Q: What does DFT (PBEsol) give for LaThN2I (P21/m) (at 1 GPa)?
A: The lowest zone-center optical phonon frequency (negative if imaginary) is 42.59 cm⁻¹.

Task: estimate the r²SCAN+rVV10 result for RbCr5Te8 (C2/m).
Answer: Fermi-level DOS projected onto Cr 3d orbitals (per eV per Cr atom) 0.24, Fermi-level DOS projected onto Te 5s orbitals (per eV per Te atom) 0.013 and Fermi-level DOS projected onto Te 5p orbitals (per eV per Te atom) 0.23

Task: estimate the r2SCAN meta-GGA result for V4MnFe3 (P-4m2).
Answer: net magnetization 0.88 Bohr magnetons per atom

Q: What does r2SCAN meta-GGA give for MnCo2Ru (P4/mmm)?
A: The net magnetization is 0.21 Bohr magnetons per atom.

Task: estimate the r²SCAN shifted to the HSE06 gap result for TlHgAlF6 (Imma).
Answer: refractive index extrapolated to infinite wavelength 1.66, ε_inf 2.75, index of refraction at 589 nm 1.69, zero-frequency electronic birefringence Δn(0) 0.008, Δn at 589 nm 0.007 and V_d 34

Task: estimate the r²SCAN+rVV10 result for Ba2InGeSe5 (Cmc21).
Answer: occupied Ge 4s band center relative to the Fermi level -7.48 eV, 4p-projected electron count per Ge site in the occupied bands 2.0, 4p-projected electron count per Se site in the occupied bands 4.8 and occupied Se 4p band center relative to the Fermi level -2.12 eV

Task: estimate the DFT (PBEsol) result for V2Rh3Ir3 (P-6m2).
Answer: lowest zone-center optical phonon frequency (negative if imaginary) 90.82 cm⁻¹, e-ph resistivity at 300 K (I ∥ ab) 12.86 μΩ cm, ρ_c (phonon-limited, 300 K) 9.121 μΩ cm, EPC constant λ 0.251 and electronic mean free path at T = 300 K 11.61 nm

Task: estimate the r²SCAN with HSE06 band edges result for a Li-on-Mg substitution (LiMg) in MgGa2O4 (P4_122).
Answer: zero-phonon line (ZPL) for electron capture at q = 0 3.23 eV, relaxation energy E_rel (electron capture, initial charge 0) 1.23 eV, average phonon energy for electron capture in charge state 0 58 meV, Huang–Rhys factor S (lower bound, electron capture, q = 0) 21.1, classical nonradiative multiphonon (NMP) barrier for electron capture in charge state 0 0.81 eV and free-to-bound emission peak (radiative electron capture, initial q = 0) 2.00 eV

Task: estimate the r2SCAN meta-GGA result for CaRu2Ga2C (P4/mmm).
Answer: ratio of absorption cross-section to particle volume for a small sphere suspended in water at wavelengths of 400 to 700 nm 17 μm²/μm³ and ratio of absorption cross-section to particle volume for a small sphere suspended in water at wavelengths of 700 to 1350 nm 5.4 μm²/μm³

Experiment gives UB2 (P6/mmm) a formation enthalpy of -164 kJ/mol, or -0.567 eV/atom (hexagonal).
Q: What does r2SCAN meta-GGA give for AlB2-type UB2?
A: The heat of formation is -0.60 eV atom⁻¹.

Q: What does DFT (PBEsol) give for MgZn2Sn3O6 (Fmm2)?
A: The average ε_∞ is 4.968 and the isotropically averaged refractive index n(λ → ∞) is 2.229.

Task: estimate the SevenNet-0 (machine-learned potential) result for TaRu7 (Fm-3m).
Answer: shear modulus (VRH average) 28.08 GPa, E_VRH 81.42 GPa, stiffness matrix element C11 302.9 GPa, stiffness matrix element C12 255.2 GPa, stiffness matrix element C44 31.30 GPa and Poisson's ratio (Hill) 0.450

Task: estimate the r2SCAN meta-GGA result for Sr3Ir2H12 (P-3m1).
Answer: C11 80.8 GPa, C12 34.7 GPa, C13 22.5 GPa, C33 76.5 GPa, C44 15.3 GPa and C14 -8.3 GPa

Q: What does PBEsol+DMFT give for the (100) surface of SrNbIr (P4/nmm) (6.8 Å film)?
A: The long-time d-shell moment in the paramagnet (maximum over sites) is 0.735 μ_B, the highest instantaneous on-site magnetic moment of the d electrons is 1.920 μ_B and the quasi-particle mass in units of the bare band mass is 1.397.

Task: estimate the HSE06, on the structure from B3LYP result for Cu3TaSe4 (P-43m).
Answer: ε_∞ (HSE06) 5.31

Task: estimate the AM05 result for Pb2MnO4 (P-421c).
Answer: computed lowest direct bandgap 1.34 eV

Q: What does r²SCAN+rVV10 give for a MoGe2(100) (Pnma)/MgV2O6(10-1) (C2/m) stack?
A: The shortest interatomic distance across the interface is 1.87 Å and the interface dipole (ID) is -0.34 eV.

Task: estimate the r²SCAN with HSE06 band edges result for the largely disordered Ti3La/a-HfO2 interface (remark: a learned potential made the glass; doubtful).
Answer: p-type Schottky barrier height 4.529 eV

Task: estimate the r²SCAN+rVV10 with HSE06 band edges result for a missing Li atom (VLi) in NaLi2CuBr4 (I-42m) (assuming phase equilibrium with the bulk decomposition products) (remark: further charges may be stable).
Answer: formation energy for E_F in the middle of the band gap -0.43 eV

Task: estimate the r²SCAN+rVV10 result for C14H40Si6 (P-1).
Answer: m_e* 0.70 mₑ

Task: estimate the r²SCAN+rVV10 result for AsP (P2_1/m).
Answer: reflectivity (450 nm) 36 %, reflectivity (550 nm) 34 %, reflectivity (633 nm) 34 % and reflectivity (650 nm) 34 %

Task: estimate the MACE-MPA-0 (machine-learned potential) result for SnPbBiSbO4Cl2 (Amm2) (1/1 SL).
Answer: heat of formation -1.43 eV atom⁻¹

Q: What does r2SCAN meta-GGA give for NaCuTiSeS2 (Cmcm)?
A: The reflectivity (450 nm) is 21 %, the reflectivity (550 nm) is 39 %, the reflectivity (633 nm) is 42 % and the reflectivity (650 nm) is 41 %.

Task: estimate the r2SCAN meta-GGA result for Re6CoPd (P-6m2).
Answer: heat of formation -0.02 eV atom⁻¹

Task: estimate the HSE06 hybrid DFT result for In2Al3As4P (R3m).
Answer: computed energy band gap 1.62 eV

Task: estimate the r²SCAN+rVV10 result for CrSb3S8 (R-3m).
Answer: minimum Cr–S interatomic distance 2.41 Å and minimum Sb–S interatomic distance 2.58 Å

Q: What does r²SCAN with spin–orbit coupling give for Cs2AuHI6 (I4/mmm)?
A: The spin splitting ΔE_VB is 0.00 meV, the valence-band linear Rashba/Dresselhaus spin-splitting coefficient is 0.00 eV Å, the magnitude of the conduction-band spin splitting is 0.00 meV and the conduction-band spin-splitting constant α is 0.00 eV Å.

Q: What does r²SCAN+U give for LiCuPtO4 (Imma)?
A: The avg. Bader charge (Li) is 0.91 e, the avg. Bader charge (Cu) is 1.23 e, the avg. Bader charge (Pt) is 1.73 e and the avg. Bader charge (O) is -0.97 e.

Q: What does r2SCAN meta-GGA give for ordered Ba0.5Sr0.5Au2 (Immm)?
A: The lowest zone-center optical phonon frequency (negative if imaginary) is 17.23 cm⁻¹.

Q: What does HLE16 give for a neutral missing Pb atom (VPb) in PbCdBr2I2 (C2/m) (36-atom supercell)?
A: The total spin moment per cell is 1.996 μ_B and the maximum site-projected spin moment is 0.128 μ_B.

Q: What does r2SCAN meta-GGA give for Sc4PdPt3 (P4/mmm)?
A: The heat of formation is -1.22 eV atom⁻¹.

Q: What does G0W0@r²SCAN (with r²SCAN's spin-orbit coupling added) give for CaFe2O4-type CaGa2O4?
A: The minimum vertical band gap from one-shot GW with spin-orbit coupling is 5.79 eV and the computed minimum direct gap minus fundamental gap from G0W0 with spin-orbit coupling is 0.13 eV.